| compound | symmetry | case | theory | remark | result |
|---|---|---|---|---|---|
| Hf2TaTe6 | #12 | - | r²SCAN+rVV10 | - | N(E) within ~0.2 eV of E_F 0.418 states/eV per atom |
| K4Fe(P3O9)2·4H2O | #2 | - | r²SCAN+U | the magnetic order is undecided | total magnetic moment per atom 0.10 μB/atom |
| In6AlSb7 | R3m | - | mBEEF | doubtful: it includes the strain energy of another functional's geometry | ΔH_f -0.20 eV atom⁻¹ |
| KTe | #194 | (11-20) facet, d_slab = 11.1 Å | HSE12 | - | calculated E_g 1.89 eV |
| C10H20O7 | #2 | - | r²SCAN + SOC | - | spin-splitting energy ΔE (VB) 0.00 meV; spin-splitting parameter α of the valence band 0.00 eV Å; spin splitting Δ_CB 0.00 meV; k-linear conduction-band spin-splitting coefficient 0.00 eV Å |
| Zr5Ga2C3 | #166 | (01-12) facet | r2SCAN | - | surface energy per unit area 1.80 J m-2 |
| CoNbO3 | #148 | - | rMS-RPBEl | not the ground state | total magnetic moment per atom 0.40 μB/atom |
| Ca5Ag4Ga | #123 | - | r2SCAN | - | resistivity × MFP, worst axis 21.4 ×10⁻¹⁶ Ω m² |
| Ba2Rh2Sn2N | #12 | - | r2SCAN | - | electric field gradient V_zz at Sn 11.0 ×10²¹ V/m²; EFG asymmetry parameter η at the Sn site 0.93; electric field gradient V_zz at N -1.03 ×10²¹ V/m²; EFG asymmetry parameter η at the N site 0.84; magnitude of the N quadrupole coupling constant 0.510 MHz; frequency of the uppermost N NQR line 0.490 MHz |
| LaSbOSe2 | #129 | - | r²SCAN+rVV10 | - | number of 5d electrons per lanthanum atom in filled states 1.3; barycentre of the filled part of the La 5d band referenced to the Fermi energy -3.48 eV; number of 4f electrons per lanthanum atom in filled states 0.2; barycentre of the filled part of the La 4f band referenced to the Fermi energy -2.61 eV; number of 5s electrons per antimony atom in filled states 1.9; barycentre of the filled part of the Sb 5s band referenced to the Fermi energy -9.06 eV |
| Rh2CdPb3 | Fmmm | - | PET-MAD-S 1.6 (machine-learned potential) | - | ΔH_f 0.04 eV atom⁻¹ |
| MgHgSe2 | R3m | - | r²SCAN+rVV10 | - | electric field gradient V_zz at Mg 0.24 ×10²¹ V/m²; EFG asymmetry parameter η at the Mg site 0.00; magnitude of the Mg quadrupole coupling constant 1.18 MHz; frequency of the uppermost Mg NQR line 0.353 MHz |
| NaLa(NH2)4 | #9 | - | r2SCAN | - | ΔH_f -0.57 eV atom⁻¹ |
| CaMg2As2 | #164 | As interstitial (As_i), under the most favorable growth conditions for the defect | r²SCAN with HSE06 band edges | further charges may be stable | E_form at the VBM (q = +3) 1.96 eV; E_form at the VBM (q = +2) 2.02 eV; E_form at the VBM (q = +1) 2.31 eV; E_form at the VBM (q = 0) 3.13 eV; E_form at the VBM (q = -1) 3.66 eV; E_form at the VBM (q = -2) 6.05 eV |
| celestine (SrSO4) | Pnma | interstitial O | r²SCAN with HSE06 band edges | - | ZPL (e⁻ capture at q = 0) 4.37 eV; relaxation energy for electron capture in charge state 0 4.39 eV |
| C12H10Br2Te | #80 | - | r²SCAN+rVV10 | - | electron effective mass in the ab plane 2.1 m₀; c-axis electron effective mass 8.7 m₀ |
| Hf4CoP | #124 | - | r2SCAN | - | square root of the per-axis mean-square displacement (MSD) of Hf at 0 K 0.031 Å; square root of the per-axis mean-square displacement (MSD) of Co at 0 K 0.042 Å; square root of the per-axis mean-square displacement (MSD) of P at 0 K 0.049 Å |
| K2(HCO3)F·H2O | #11 | - | r2SCAN | - | elastic stiffness C46 1.5 GPa |
| Rb2BeSiS4 | C2/c | - | r2SCAN | - | total magnetic moment per atom 0.00 μB/atom |
| Cd3ZnTe4 | #121 | - | r²SCAN+rVV10 | - | rate of change of the band gap with pressure 79.1 meV/GPa; calculated slope of E_g versus the natural logarithm of volume -3.56 eV; calculated volume deformation potential of the minimum direct band gap -3.56 eV; bulk modulus −V(∂P/∂V) 44.9 GPa |
| Ta2BP | P63/mmc | - | r2SCAN | - | L* 74; redness (a*) 2; b* 1; colour coordinate C* (CIELAB) 3 |
| NiAl4Ge | #123 | - | PET-OMat-S (machine-learned potential) | - | ΔH_f -0.24 eV atom⁻¹ |
| Nb3Ag4 | #139 | - | BLYP | - | calculated E_g 0.00 eV |
| Nb2Mo2Mn8InAlSn2 | #123 | (110) facet | r2SCAN | - | surface energy per unit area 1.52 J m-2 |
| VMo3Se8 | #187 | - | PBEsol+U | - | elastic stiffness C11 163 GPa; elastic stiffness C12 47.0 GPa; elastic stiffness C13 9.1 GPa; elastic stiffness C33 20.3 GPa; elastic stiffness C44 7.6 GPa |
| AlF3 | #63 | XPS Al 2p3/2 signal | HSE06 | - | binding energy with respect to the top of the valence band 70.61 eV |
| NOF | Pnma | - | the Bethe-Salpeter equation for an X-ray absorption spectrum (on r²SCAN's bands) | - | BSE-calculated cross-section σ at the first peak of the oxygen K-edge NEXAFS spectrum 4.77 Mb |
| Fe4(PO4)3 | #15 | - | r²SCAN+U | - | volume per atom 11.9 Å³/atom |
| Pd4Pt2Sn | C2/m | - | r2SCAN | - | shear modulus 53.3 GPa; Young modulus 147 GPa; Poisson's ratio σ 0.38; density 14.2 g/cc; bulk modulus −V(∂P/∂V) 199 GPa; universal elastic anisotropy (A_U) 1.1 |
| BaAuGe3 | #107 | - | HSE06 | - | N(E) within ~0.2 eV of E_F 0.192 states/eV per atom |
| AgIn2Se4 | #82 | - | r²SCAN+rVV10 | - | total magnetic moment per atom 0.00 μB/atom |
| WO(SO4)2 | #14 | (110) facet, terminated by 2 O (out of 3 O) over O, O (out of 3 O) and OS, from the bulk band edges | r²SCAN+rVV10 | - | surface electron affinity χ 5.12 eV |